Calculated properties

Compound & Symmetry & System & Functional & Isomer shift (IS) at the Sb site relative to InSb [mm/s] & Mössbauer quadrupole coupling of antimony [mm/s] & Electric field gradient (EFG) V_zz at antimony nuclei [×10²¹ V/m²] & Sb-site field-gradient asymmetry parameter \\
\hline
C20H22F6S2Sb & P-1 & antimony-121 Mössbauer spectra & r2SCAN+rVV10 & 9.89 & -0.42 & 0.95 & 0.86 \\
Rb2K2ZnSb2 & R-3m & antimony-121 Mössbauer spectra & r2SCAN+rVV10 & 0.77 & -4.86 & 11.1 & 0.00 \\
Pd9Au2Sb & P4/mmm & 121Sb Mössbauer spectrum & r2SCAN & 1.12 & 1.77 & -4.04 & 0.00 \\
Pd2SbO6 & P42/mnm & 121Sb Mössbauer spectrum & r2SCAN & 6.10 & -2.22 & 5.07 & 0.78 \\